Computed values

Calculations on C$_6$H$_6$CuN$_2$O$_4$ in C2/c with r2SCAN+rVV10 yield a mean vibrational wavenumber of the Cu sublattice of 197 cm⁻¹, a mean vibrational wavenumber of the C sublattice of 872 cm⁻¹, a mean vibrational wavenumber of the O sublattice of 463 cm⁻¹, a mean vibrational wavenumber of the N sublattice of 746 cm⁻¹ and a mean vibrational wavenumber of the H sublattice of 1662 cm⁻¹.

Calculations on S$_2$Zr in P6$_3$mc with r2SCAN+rVV10 yield a mean vibrational wavenumber of the Zr sublattice of 153 cm⁻¹ and a mean vibrational wavenumber of the S sublattice of 252 cm⁻¹.

With r²SCAN, we obtain for Ca$_3$Pd in Pnma a mean vibrational wavenumber of the Ca sublattice of 136 cm⁻¹ and a mean vibrational wavenumber of the Pd sublattice of 71 cm⁻¹.

Calculations on GaGeNSr$_2$ in P2$_1$/m with r²SCAN yield a mean vibrational wavenumber of the Sr sublattice of 119 cm⁻¹, a mean vibrational wavenumber of the Ga sublattice of 181 cm⁻¹, a mean vibrational wavenumber of the Ge sublattice of 142 cm⁻¹ and a mean vibrational wavenumber of the N sublattice of 375 cm⁻¹.

Calculations on CsCl-type InY with r²SCAN yield a mean vibrational wavenumber of the Y sublattice of 120 cm⁻¹ and a mean vibrational wavenumber of the In sublattice of 93 cm⁻¹.

Calculations on BaBiNa in P-62m with r2SCAN+rVV10 yield a mean vibrational wavenumber of the Na sublattice of 141 cm⁻¹, a mean vibrational wavenumber of the Ba sublattice of 74 cm⁻¹ and a mean vibrational wavenumber of the Bi sublattice of 63 cm⁻¹.

With r2SCAN+U, we obtain for AsHMn$_2$O$_5$ in Pnnm a mean vibrational wavenumber of the Mn sublattice of 189 cm⁻¹, a mean vibrational wavenumber of the H sublattice of 1661 cm⁻¹, a mean vibrational wavenumber of the As sublattice of 328 cm⁻¹ and a mean vibrational wavenumber of the O sublattice of 434 cm⁻¹.

Calculations on Li$_4$O$_5$Se in C2/c with r²SCAN yield a mean vibrational wavenumber of the Li sublattice of 412 cm⁻¹, a mean vibrational wavenumber of the Se sublattice of 335 cm⁻¹ and a mean vibrational wavenumber of the O sublattice of 461 cm⁻¹.

With r²SCAN, we obtain for B20 GeRu in P2$_1$3 a first moment of the normalized phonon density of states of 193 cm⁻¹, a first-moment Debye temperature of 370 K, a width of the largest phonon bandgap of 0 cm⁻¹, a ZPVE of 35.9 meV/atom and a specific heat capacity at constant volume c$_V$ (T = 298 K) of 0.265 kJ/(kg K).

With r²SCAN, we obtain for Al$_9$Co$_2$ in P2$_1$/c a mean vibrational wavenumber of the Co sublattice of 233 cm⁻¹ and a mean vibrational wavenumber of the Al sublattice of 259 cm⁻¹.

With r²SCAN, we obtain for DyGeSn in Cmcm a mean vibrational wavenumber of the Dy sublattice of 101 cm⁻¹, a mean vibrational wavenumber of the Sn sublattice of 109 cm⁻¹ and a mean vibrational wavenumber of the Ge sublattice of 142 cm⁻¹.

Calculations on Co$_3$CuO$_{16}$P$_4$ in Pm with r2SCAN+U yield a mean vibrational wavenumber of the Cu sublattice of 251 cm⁻¹, a mean vibrational wavenumber of the Co sublattice of 244 cm⁻¹, a mean vibrational wavenumber of the P sublattice of 609 cm⁻¹ and a mean vibrational wavenumber of the O sublattice of 513 cm⁻¹.